Compound, Space group, Functional, Result
BaCu5In, "I-4m2, no. 119", DFT (r2SCAN), cell volume (Z = 2) 241.4 Å³
PbCd5Se6, "R3, no. 146", DFT (PBEsol), cell volume (hexagonal axes) 1065 Å³; number of atoms in the cell 36